Computed values

Calculations on BaFe2Se2S2 (C2/m) (transition: Néel) with PBE linear response yield a Curie-Weiss temperature from linear response of -2580 K, a magnon bandwidth from linear-response theory of 266 meV and a spin-wave velocity v_sw from linear-response theory of 116.5 km s⁻¹.
With LDA, we obtain for Li2CrCl6 (P312) an absorption length at 30.4 nm (TDDFT) of 216.9 nm, an absorption length at 58.4 nm (TDDFT) of 9.3 nm, a reflectivity at 30.4 nm (TDDFT) of 0.32 %, a reflectivity at 58.4 nm (TDDFT) of 11.1 % and an attenuation length at λ = 30.4 nm normalized to its value at λ = 58.4 nm of 23.3.
With r2SCAN+U+rVV10, we obtain for RbNaMn2O4 (P21) a V/N of 13.1 Å³/atom.
With r2SCAN+D4, we obtain for ThGeTe4 (Cmc21) a ΔH_f of -0.76 eV per atom.
With r2SCAN+U, we obtain for MnTaF6 (P-1) a maximum magnetic moment on an individual atom of 4.27 Bohr magnetons and a magnetization of 0.39 T.
Calculations on Sc4AsS3 (I4/mmm) with r²SCAN yield a ρ of 3.94 g/cm³, an energy relative to the most stable decomposition products of 8 meV per atom and a density of states at the Fermi level of 0.45 per eV per atom.
Calculations on CsMoO3F (Cm) with r²SCAN yield a V/N of 17.0 Å³/atom.
With r2SCAN+rVV10, we obtain for ZnAl2Te (P4/mmm) a ρ of 4.85 g/cm³, an energy relative to the most stable decomposition products of 584 meV per atom, a cohesive energy of 2.60 eV per atom and a density of states at the Fermi level of 0.42 per eV per atom.